monoclinic Ag3ReI2Cl6 (C2/m) by r2SCAN+rVV10 → total DOS at the Fermi energy calculated with SOC 0.35 per eV per atom
RhTeS2 (R-3m) by DFT-r2SCAN → total DOS at the Fermi energy calculated with SOC 0.29 per eV per atom
orthorhombic Sr6CaSn3N2 (Cmmm) by DFT-r2SCAN → total DOS at the Fermi energy calculated with SOC 0.11 per eV per atom
monoclinic Zr2Ti4C3Sb3 (C2/c) by DFT-r2SCAN → total DOS at the Fermi energy calculated with SOC 0.58 per eV per atom
LuPu2O6 (Immm) by DFT-r2SCAN → total DOS at the Fermi energy calculated with SOC 0.20 per eV per atom
tetragonal Y2MnPt4Ga3 (P-4m2) by DFT-r2SCAN → total DOS at the Fermi energy calculated with SOC 0.47 per eV per atom
rhombohedral Ag3TeSe (R-3m) by r2SCAN+rVV10 → total DOS at the Fermi energy calculated with SOC 0.013 per eV per atom
orthorhombic AuSn3Sb2 (Immm) by r2SCAN+rVV10 → total DOS at the Fermi energy calculated with SOC 0.46 per eV per atom
BaAu2 (I41/amd) by DFT-r2SCAN → total DOS at the Fermi energy calculated with SOC 0.41 per eV per atom
PuPtGeH (P-6m2) by DFT-r2SCAN → total DOS at the Fermi energy calculated with SOC 0.76 per eV per atom
cubic CaYPdAu (F-43m) by DFT-r2SCAN → total DOS at the Fermi energy calculated with SOC 0.50 per eV per atom
SrAu5Ge2 (Immm) by DFT-r2SCAN → total DOS at the Fermi energy calculated with SOC 0.29 per eV per atom
orthorhombic Ta14NbIr (Cmmm) by DFT-r2SCAN → total DOS at the Fermi energy calculated with SOC 1.01 per eV per atom, cohesive energy with SOC 7.50 eV atom⁻¹
tetragonal Zr3AuIn2 (P4/mmm) by DFT-r2SCAN → total DOS at the Fermi energy calculated with SOC 0.67 per eV per atom
NiRh2IrAl4 (R-3m) by DFT-r2SCAN → total DOS at the Fermi energy calculated with SOC 0.31 per eV per atom, cohesive energy with SOC 5.44 eV atom⁻¹
tetragonal Ba2AuZn (P4/mmm) by DFT-r2SCAN → total DOS at the Fermi energy calculated with SOC 1.03 per eV per atom